{"compound": "monoclinic BGa₃N₄", "space_group": "Cm", "method": "r²SCAN shifted to the HSE06 gap", "direct-transition absorption onset at α = 1 × 10⁴ cm⁻¹ [eV]": 3.72, "calculated absorption edge offset above E_g [eV]": 0.08, "direct-transition absorption onset at α = 10 × 10⁴ cm⁻¹ [eV]": 4.79, "linear absorption coefficient (direct transitions, 589 nm) [per μm]": 0.00, "ideal PCE at 0.5 μm absorber thickness (direct transitions only) [%]": 0.5}
{"compound": "C10H24CoN2O16S2", "space_group": "P-1", "method": "r²SCAN+U+rVV10 shifted to the HSE06 gap", "direct-transition absorption onset at α = 1 × 10⁴ cm⁻¹ [eV]": 4.37, "calculated absorption edge offset above E_g [eV]": 0.06, "direct-transition absorption onset at α = 10 × 10⁴ cm⁻¹ [eV]": 4.71, "linear absorption coefficient (direct transitions, 589 nm) [per μm]": 0.00, "ideal PCE at 0.5 μm absorber thickness (direct transitions only) [%]": 0.0}
{"compound": "hexagonal Ge₃O₁₁Pb₅", "space_group": "P6̄", "method": "r²SCAN shifted to the HSE06 gap", "direct-transition absorption onset at α = 1 × 10⁴ cm⁻¹ [eV]": 3.46, "calculated absorption edge offset above E_g [eV]": 0.07, "direct-transition absorption onset at α = 10 × 10⁴ cm⁻¹ [eV]": 4.64, "linear absorption coefficient (direct transitions, 589 nm) [per μm]": 0.00, "ideal PCE at 0.5 μm absorber thickness (direct transitions only) [%]": 1.0}
{"compound": "monoclinic AgCl₄Y", "space_group": "P2/m", "method": "r²SCAN+rVV10 shifted to the HSE06 gap", "direct-transition absorption onset at α = 1 × 10⁴ cm⁻¹ [eV]": 4.95, "calculated absorption edge offset above E_g [eV]": 0.90, "direct-transition absorption onset at α = 10 × 10⁴ cm⁻¹ [eV]": 5.09, "linear absorption coefficient (direct transitions, 589 nm) [per μm]": 0.00, "ideal PCE at 0.5 μm absorber thickness (direct transitions only) [%]": 0.0}
{"compound": "orthorhombic CoO₄P", "space_group": "Pca2₁", "method": "r²SCAN+U shifted to the HSE06 gap", "direct-transition absorption onset at α = 1 × 10⁴ cm⁻¹ [eV]": 3.04, "calculated absorption edge offset above E_g [eV]": 0.03, "direct-transition absorption onset at α = 10 × 10⁴ cm⁻¹ [eV]": 3.11, "linear absorption coefficient (direct transitions, 589 nm) [per μm]": 0.00, "ideal PCE at 0.5 μm absorber thickness (direct transitions only) [%]": 4.1}
{"compound": "Rb2SrBr4", "space_group": "Pbam", "method": "r²SCAN+rVV10 shifted to the HSE06 gap", "direct-transition absorption onset at α = 1 × 10⁴ cm⁻¹ [eV]": 5.57, "calculated absorption edge offset above E_g [eV]": 0.11, "direct-transition absorption onset at α = 10 × 10⁴ cm⁻¹ [eV]": 6.58, "linear absorption coefficient (direct transitions, 589 nm) [per μm]": 0.00, "ideal PCE at 0.5 μm absorber thickness (direct transitions only) [%]": 0.0}
{"compound": "tetragonal Br₅CsPb₂", "method": "r²SCAN shifted to the HSE06 gap + SOC", "direct-transition absorption onset at α = 1 × 10⁴ cm⁻¹ [eV]": 3.47, "calculated absorption edge offset above E_g [eV]": 0.20, "direct-transition absorption onset at α = 10 × 10⁴ cm⁻¹ [eV]": 3.65, "linear absorption coefficient (direct transitions, 589 nm) [per μm]": 0.00, "ideal PCE at 0.5 μm absorber thickness (direct transitions only) [%]": 1.3}
{"compound": "orthorhombic BrClPb", "space_group": "Pnma", "method": "r²SCAN shifted to the HSE06 gap + SOC", "direct-transition absorption onset at α = 1 × 10⁴ cm⁻¹ [eV]": 3.88, "calculated absorption edge offset above E_g [eV]": 0.23, "direct-transition absorption onset at α = 10 × 10⁴ cm⁻¹ [eV]": 3.91, "linear absorption coefficient (direct transitions, 589 nm) [per μm]": 0.00, "ideal PCE at 0.5 μm absorber thickness (direct transitions only) [%]": 0.1}
{"compound": "tetragonal CaCeO₈Pa₂", "space_group": "I4̄m2", "method": "r²SCAN shifted to the HSE06 gap", "direct-transition absorption onset at α = 1 × 10⁴ cm⁻¹ [eV]": 3.78, "calculated absorption edge offset above E_g [eV]": 0.25, "direct-transition absorption onset at α = 10 × 10⁴ cm⁻¹ [eV]": 3.95, "linear absorption coefficient (direct transitions, 589 nm) [per μm]": 0.00, "ideal PCE at 0.5 μm absorber thickness (direct transitions only) [%]": 0.4}
{"compound": "tetragonal AlBr₅K₂", "space_group": "I4mm", "method": "r²SCAN+rVV10 shifted to the HSE06 gap", "direct-transition absorption onset at α = 1 × 10⁴ cm⁻¹ [eV]": 4.74, "calculated absorption edge offset above E_g [eV]": 0.26, "direct-transition absorption onset at α = 10 × 10⁴ cm⁻¹ [eV]": 5.77, "linear absorption coefficient (direct transitions, 589 nm) [per μm]": 0.00, "ideal PCE at 0.5 μm absorber thickness (direct transitions only) [%]": 0.0}
{"compound": "monoclinic AlCl₆V", "space_group": "C2/c", "method": "r²SCAN+U+rVV10 shifted to the HSE06 gap", "direct-transition absorption onset at α = 1 × 10⁴ cm⁻¹ [eV]": 3.00, "calculated absorption edge offset above E_g [eV]": 0.12, "direct-transition absorption onset at α = 10 × 10⁴ cm⁻¹ [eV]": 4.05, "linear absorption coefficient (direct transitions, 589 nm) [per μm]": 0.00, "ideal PCE at 0.5 μm absorber thickness (direct transitions only) [%]": 2.1}
{"compound": "rhombohedral Cs₄F₆Sr", "space_group": "R3̄c", "method": "r²SCAN shifted to the HSE06 gap", "direct-transition absorption onset at α = 1 × 10⁴ cm⁻¹ [eV]": 7.76, "calculated absorption edge offset above E_g [eV]": 0.20, "direct-transition absorption onset at α = 10 × 10⁴ cm⁻¹ [eV]": 9.03, "linear absorption coefficient (direct transitions, 589 nm) [per μm]": 0.00, "ideal PCE at 0.5 μm absorber thickness (direct transitions only) [%]": 0.0}
{"compound": "monoclinic O₈S₂ScTl", "space_group": "C2/m", "method": "r²SCAN shifted to the HSE06 gap", "direct-transition absorption onset at α = 1 × 10⁴ cm⁻¹ [eV]": 6.58, "calculated absorption edge offset above E_g [eV]": 0.23, "direct-transition absorption onset at α = 10 × 10⁴ cm⁻¹ [eV]": 6.72, "linear absorption coefficient (direct transitions, 589 nm) [per μm]": 0.00, "ideal PCE at 0.5 μm absorber thickness (direct transitions only) [%]": 0.0}
{"compound": "monoclinic Ga₄MgO₇", "space_group": "C2/c", "method": "r²SCAN shifted to the HSE06 gap", "direct-transition absorption onset at α = 1 × 10⁴ cm⁻¹ [eV]": 4.58, "calculated absorption edge offset above E_g [eV]": 0.08, "direct-transition absorption onset at α = 10 × 10⁴ cm⁻¹ [eV]": 5.44, "linear absorption coefficient (direct transitions, 589 nm) [per μm]": 0.00, "ideal PCE at 0.5 μm absorber thickness (direct transitions only) [%]": 0.0}
{"compound": "rhombohedral AgBr₆Na₂Y", "space_group": "R3", "method": "r²SCAN+rVV10 shifted to the HSE06 gap", "direct-transition absorption onset at α = 1 × 10⁴ cm⁻¹ [eV]": 4.79, "calculated absorption edge offset above E_g [eV]": 0.19, "direct-transition absorption onset at α = 10 × 10⁴ cm⁻¹ [eV]": 5.03, "linear absorption coefficient (direct transitions, 589 nm) [per μm]": 0.00, "ideal PCE at 0.5 μm absorber thickness (direct transitions only) [%]": 0.0}
{"compound": "C12H9Cl2N3O4", "space_group": "P-1", "method": "r²SCAN+rVV10 shifted to the HSE06 gap", "direct-transition absorption onset at α = 1 × 10⁴ cm⁻¹ [eV]": 4.00, "calculated absorption edge offset above E_g [eV]": 0.00, "direct-transition absorption onset at α = 10 × 10⁴ cm⁻¹ [eV]": 4.34, "linear absorption coefficient (direct transitions, 589 nm) [per μm]": 0.00, "ideal PCE at 0.5 μm absorber thickness (direct transitions only) [%]": 0.0}